DFT results

HgZn4Cl6 [P-4m2], wavelength: 633, thickness: 10 by r2SCAN meta-GGA → a* (redness/greenness) -7, color coordinate b* 31, chroma C* 32, planar-surface αs 52 %, visible light transmission (VLT) at 10 nm film thickness 93 %, spectral bandwidth of optical hyperbolicity 1.10 eV
Na2Li2Cu4S5 [R-3m], wavelength: 800, thickness: 10 by r2SCAN meta-GGA → a* (redness/greenness) 25, color coordinate b* -4, chroma C* 25, planar-surface αs 59 %, visible light transmission (VLT) at 10 nm film thickness 94 %, spectral bandwidth of optical hyperbolicity 1.43 eV
PbMgTa2O6 [R3], wavelength: 633, thickness: 200 by DFT (PBEsol) → a* (redness/greenness) 14, color coordinate b* 41, chroma C* 43, planar-surface αs 59 %, visible light transmission (VLT) at 200 nm film thickness 1 %, spectral bandwidth of optical hyperbolicity 0.00 eV
BaPtIn2 [Cmcm], wavelength: 633, thickness: 10 by DFT (PBE) → a* (redness/greenness) -1, color coordinate b* 3, chroma C* 3, planar-surface αs 41 %, daylight transmission through a film of thickness 10 nm 26 %, spectral bandwidth of optical hyperbolicity 0.00 eV
Li18Cu12P13 [R3], wavelength: 633, thickness: 10 by r2SCAN meta-GGA → a* (redness/greenness) 58, color coordinate b* 8, chroma C* 58, planar-surface αs 42 %, visible light transmission (VLT) at 10 nm film thickness 91 %, spectral bandwidth of optical hyperbolicity 0.00 eV